DFT results

Calculations on antimony substituting for germanium in CdAg₂GeTe₂Se₂ in #5 (Δμ at the growth limit of lowest defect ΔHf) with r²SCAN+rVV10 with HSE06 band edges yield a formation energy (EF = Eg/2) of 1.04 eV. Calculations on interstitial H in r-BS in R-3m (in the growth that favours it most) with r²SCAN+rVV10 with HSE06 band edges yield a formation energy (EF = Eg/2) of 2.93 eV. With r²SCAN+rVV10 with HSE06 band edges, we obtain for an oxygen-on-fluorine antisite in PtOF₂ in #29 (Wyckoff position 4a at (0.16, 0.73, 0.17), chemical potentials set by the host's decomposition phases) (remark: further charges may be stable) a formation energy (EF = Eg/2) of 0.71 eV. Calculations on F on Se's site in InSiSe3 in C2/m (site 4i at 0.31 0 0.39, in the growth that favours it most) with r²SCAN+rVV10 with HSE06 band edges yield a formation energy (EF = Eg/2) of 0.62 eV.